compound, space group, theory, remark, E_form [eV per atom], expt.
hexagonal plutonium triiodide, "P63/m, No. 176", DFT (PBEsol), -, -1.32, PuI3 (Cmcm): formation enthalpy -130 kcal/mol (298 K)
VRh2Pt, P4/mmm, r2SCAN meta-GGA, -, -0.47, -
orthorhombic SrPtIn4, "Cmcm, No. 63", r2SCAN meta-GGA, -, -0.62, -
orthorhombic AgAu2Zn8, "Immm, No. 71", r2SCAN meta-GGA, -, -0.11, -
monoclinic Ba3CuSb2O9, "C2/m, No. 12", r2SCAN meta-GGA, -, -2.17, -
Sc6PtSn2, P-62m, r2SCAN meta-GGA, -, -0.77, -
rhombohedral Si7C5Ge2, "R3m, No. 160", HSE06 hybrid DFT, doubtful: it includes the strain energy of another functional's geometry, 0.10, -
cubic La4N3F, "Pm-3m, No. 221", r2SCAN meta-GGA, -, -1.85, -
orthorhombic calcium metavanadate, "Pnma, No. 62", r2SCAN meta-GGA, -, -2.80, "CaV2O6 (C2/m): formation enthalpy -2329.3 kJ/mol (single crystal, 298 K)"
tetragonal Ta2VCu, "P42/mmc, No. 131", r2SCAN+D3(BJ), -, 0.14, -
hexagonal Zr2N2Po, "P63/mmc, No. 194", r2SCAN meta-GGA, -, -1.52, -
Mo2FeB2, P-6m2, r2SCAN meta-GGA, -, -0.14, -